Calculated properties

Task: estimate the r2SCAN meta-GGA result for magnesium tungstate in #60.
Answer: elastic constant (C44) 75.4 GPa, elastic constant (C55) 87.0 GPa and elastic constant (C66) 52.4 GPa

Task: estimate the r²SCAN+rVV10 result for hexagonal AlB2(10-11) deposited on ferroelectric orthorhombic HfO2(110).
Answer: shortest distance across 1.53 Å and interface dipole 1.83 eV

Q: What does MACE-MPA-0 (machine-learned potential) give for Zn2V3MnO8 in R-3m?
A: The volume is 11.3 Å³/atom.

Q: What does r²SCAN+rVV10 give for LaPtSb in #156?
A: The resistivity times mean free path along worst axis is 37.3 ×10⁻¹⁶ Ω m².

Task: estimate the r2SCAN meta-GGA result for Sc3SiC in #127.
Answer: interband ε2 (0.5 eV) 1.0, interband ε2 (0.75 eV) 4.1, interband ε2 (1 eV) 9.6, interband ε2 (1.25 eV) 17, interband ε2 (1.5 eV) 20 and interband ε2 (2 eV) 16

Task: estimate the r2SCAN meta-GGA result for MoNiAs in #189.
Answer: shear modulus 82.0 GPa, Young's modulus 219 GPa, Poisson ratio 0.34, density 9.51 g/cm³, hydrostatic bulk modulus 223 GPa and universal anisotropy index 0.04

Q: What does r²SCAN+rVV10 give for Au(111) on B2O3(01−11)?
A: The spacing is 2.76 Å.

Q: What does r2SCAN meta-GGA give for HfZn2Al3 in #65?
A: The plasma frequency is 4.91 eV, the rms Fermi velocity is 7.78 ×10⁵ m/s, the resistivity times mean free path is 17.7 ×10⁻¹⁶ Ω m², the lowest plasma frequency is 4.48 eV, the highest plasma frequency is 5.56 eV and the resistivity times mean free path along best axis is 15.2 ×10⁻¹⁶ Ω m².

Q: What does r2SCAN meta-GGA give for CsNaAu2F8 in #44 (remark: doubtful: it relaxed to a cell whose proportions differ from the given one's by over 8%)?
A: The hole mass (harmonic mean over directions) is 2.361 m_e.

Task: estimate the r2SCAN meta-GGA result for Ba3Bi2(PO4)4 in #15.
Answer: rms displacement at 298 K (P, a) 0.097 Å, rms displacement at 298 K (P, b) 0.081 Å, rms displacement at 298 K (P, c) 0.086 Å, rms displacement at 298 K (O, a) 0.127 Å, rms displacement at 298 K (O, b) 0.111 Å and rms displacement at 298 K (O, c) 0.121 Å

Q: What does r2SCAN meta-GGA give for FeRh2Cu in Fm-3m?
A: The permittivity at 633 nm (ε1) is -6.3 and the permittivity at 633 nm (ε2) is 33.

Task: estimate the r²SCAN+rVV10 result for CuAu-ordered Ga2SbAs in P-4m2.
Answer: mean linear thermal expansion at 300 K 6.5 ppm/K, mean linear thermal expansion from 300 to 1000 K 7.0 ppm/K, fully quasi harmonic thermal expansion at 300 K 6.7 ppm/K, mean Gruneisen parameter at 300 K 0.80, thermal pressure at 300 K 1.2 MPa/K and zero point swelling 0.35 % of volume

Task: estimate the r²SCAN+rVV10 result for cubic ZrC(100) deposited on hexagonal BaAgP(0001).
Answer: shortest distance across 3.06 Å and interface dipole 2.22 eV

Q: What does r2SCAN meta-GGA give for CaMgIn in #139?
A: The electrons per atom (filled shells, In 5s) is 1.7, the band centre from the Fermi level (filled shells, In 5s) is -5.40 eV, the electrons per atom (filled shells, In 5p) is 3.4 and the band centre from the Fermi level (filled shells, In 5p) is -1.59 eV.

Q: What does WC give for Zr6MnNi in #139?
A: The density of states within about 0.2 eV of the Fermi level is 1.227 states/eV per atom.

Task: estimate the DFT-LDA result for BaMg2P2 in I4/mmm (compare: structure).
Answer: volume in LDA 22.56 Å³ per atom and formation energy in LDA -0.958 eV per atom

Task: estimate the r²SCAN+rVV10 result for RbHgF3 in #62.
Answer: shear modulus 11 GPa and Young's modulus 30 GPa

Task: estimate the r2SCAN meta-GGA result for UPtIn in P-62m.
Answer: calculated band gap 0.00 eV

Task: estimate the r2SCAN meta-GGA result for TiAu2 in #139.
Answer: net magnetic moment 0.18 μB/atom

Q: What does r²SCAN+rVV10 give for perovskite GdGaO3(001) deposited on cubic CsHgF3(110)?
A: The work of separation is 1.64 J/m², the shortest distance across is 1.92 Å and the interface dipole is 0.614 eV.

Task: estimate the PET-OMat-S (machine-learned potential) result for Rb2CuBi in #63.
Answer: lowest optical phonon at the zone centre (negative if imaginary) 22.40 cm⁻¹

Task: estimate the r²SCAN+rVV10 result for AuCoSe2 in P63/mmc (remark: doubtful: it includes the strain energy of another functional's geometry).
Answer: formation energy -0.26 eV/atom

Q: What does HSE06 hybrid DFT give for PbCd2S3 in #31 (carriers: holes)?
A: The hole mass in HSE06, in the lightest direction is 0.31 mₑ, the hole mass in HSE06, in the heaviest direction is 5.13 mₑ, the assured density-of-states mass of the holes in HSE06 is 2.00 mₑ, the complexity factor of the holes in HSE06 is 4.9, the assured complexity factor of the holes in HSE06 is 4.9 and the least vertical distance from the holes' band to the next, near its edge, in HSE06 is 0.04 eV.

Task: estimate the r2SCAN meta-GGA result for Au/GaAs junction, Au(001) on GaAs(001), with Sn_Ga at the interface (1.56×10¹⁴ atoms/cm²) (remark: a lone dopant may differ; an idealized interface; this method failed its lab check on Si and Ge).
Answer: shift of the electron barrier (doped less clean) -0.12 eV

Task: estimate the HSE06 hybrid DFT result for LiRuAlH6 in #146.
Answer: calculated least direct gap 3.92 eV, calculated band gap with spin-orbit coupling 3.75 eV, density 2.81 g/cm³ and energy above competing phases 29 meV/atom

Q: What does r2SCAN meta-GGA give for PdPt6Cu in #225?
A: The bulk modulus is 250 GPa.

Task: estimate the r2SCAN meta-GGA result for Hf4AlC2Bi in #187.
Answer: resistivity times mean free path along worst axis 98.9 ×10⁻¹⁶ Ω m²

Task: estimate the r²SCAN+rVV10 result for Sr8AuAs5 in #82.
Answer: energy above hull 0.0 meV/atom, cohesive energy 3.78 eV/atom, density 5.03 g/cm³ and formation energy with spin-orbit coupling -1.298 eV/atom

Task: estimate the r²SCAN+rVV10 result for C10H14N2O4Se in #4.
Answer: distance to the next valence band 0.00 eV

Q: What does r²SCAN+rVV10 give for Lu3SCl7 in #156?
A: The formation energy is -2.54 eV/atom.

Task: estimate the DFT (PBEsol) result for ScIn2AuO6 in #2.
Answer: static dielectric constant 19.8

Task: estimate the r²SCAN+U+rVV10 shifted to the HSE06 gap result for CdMn2Br6 in #12.
Answer: refractive index at 589 nm (at 38° from c) 1.98, refractive index at 589 nm (along b) 2.02 and refractive index at 589 nm (at 50° from a) 2.03